Simulation summary

Q: What does r2SCAN+rVV10 with dielectric-dependent hybrid r2SCAN band edges give for cubic InAs (100) with a tetragonal CuInTe₂ (001) overlayer, lattice match 2 (remark: not checked against measurements)?
A: The valence band offset of the film with respect to the substrate is 0.59 eV and the conduction band offset of the film with respect to the substrate is 1.08 eV.

Q: What does r2SCAN+rVV10 with HSE06 band edges give for tetragonal GeO₂ (100) with a hexagonal Si₃N₄ (112̄0) overlayer?
A: The valence band offset of the film with respect to the substrate is 0.17 eV and the conduction band offset of the film with respect to the substrate is 2.21 eV.

Q: What does r2SCAN+rVV10 give for tetragonal AgInS₂ (101) with a tetragonal CdSiAs₂ (101) overlayer, lattice match 2 (remark: this method missed its lab check)?
A: The valence band offset of the film with respect to the substrate is 0.10 eV and the conduction band offset of the film with respect to the substrate is 0.42 eV.

Q: What does r2SCAN+rVV10 with HSE06 band edges give for tetragonal Ga₂AsP (100) [zincblende (110)] with an orthorhombic AlGaN₂ (100) [wurtzite (11-20)] overlayer?
A: The valence band offset of the film with respect to the substrate is -1.95 eV and the conduction band offset of the film with respect to the substrate is 0.68 eV.

Task: estimate the HSE06 result for cubic Si (110) with a tetragonal Si₃Ge (112) [diamond structure (110)] overlayer (remark: not checked against measurements).
Answer: valence band offset of the film with respect to the substrate 0.26 eV and conduction band offset of the film with respect to the substrate -0.03 eV
As measured, the interface of Si with Si0.75Ge0.25 has a conduction band offset of 0 eV (in size, film, strained, on unstrained Si (y = 0), error 60 meV, in situ x-ray photoemission). As measured, the interface of Si0.75Ge0.25 with Si has a valence band offset of 0.13 eV (Si0.75Ge0.25's edge is the higher).

Q: What does r2SCAN+rVV10 with HSE06 band edges give for cubic BaSnO₃ (100) with a tetragonal ZnGa₂Te₄ (100) overlayer?
A: The valence band offset of the film with respect to the substrate is 0.673 eV and the conduction band offset of the film with respect to the substrate is -0.372 eV.

Q: What does r2SCAN+rVV10 with HSE06 band edges give for rhombohedral Sr₃P₂O₈ (0001) with a cubic HfO₂ (111) overlayer?
A: The valence band offset of the film with respect to the substrate is -2.09 eV and the conduction band offset of the film with respect to the substrate is -4.19 eV.

Task: estimate the r2SCAN+rVV10 with HSE06 band edges result for P4/nmm BiOF(001) on Cmc21 Gd3GaO6(110) (remark: 4f levels left out).
Answer: valence band offset of the film with respect to the substrate -1.06 eV